r2SCAN meta-GGA run on WIr₂ (Cmcm, no. 63) finished: g(EF) = 0.59 per eV per atom
r2SCAN meta-GGA run on La₂CuSi₃ (Imm2, no. 44) finished: g(EF) = 0.46 per eV per atom
r2SCAN meta-GGA run on Ba5Sr (Cmmm) finished: g(EF) = 0.78 per eV per atom
r2SCAN meta-GGA run on CaLa2Pt4Ge3 (P-4m2) finished: g(EF) = 0.54 per eV per atom
r2SCAN meta-GGA run on Gd₃Mg₃Hg₂Zn (P6̄2m, no. 189) finished: g(EF) = 0.53 per eV per atom
r2SCAN meta-GGA run on ScPd₅Au₆ (Immm, no. 71) finished: g(EF) = 0.41 per eV per atom
r2SCAN meta-GGA run on ScNb3C4 (Cmmm) finished: g(EF) = 0.29 per eV per atom
r2SCAN meta-GGA run on Sr₃LaPd₈ (R3m, no. 160) finished: g(EF) = 0.65 per eV per atom
r2SCAN meta-GGA run on Zr₆InBi (Amm2, no. 38) finished: g(EF) = 0.68 per eV per atom
r2SCAN meta-GGA run on Sc₂MgSn₃ (C2/c, no. 15) finished: g(EF) = 0.44 per eV per atom
r2SCAN meta-GGA run on Pt3Au2Ga8 (Cmmm) finished: g(EF) = 0.30 per eV per atom
r2SCAN meta-GGA run on Sr₆Zn₅Al (Cmmm, no. 65) finished: g(EF) = 0.67 per eV per atom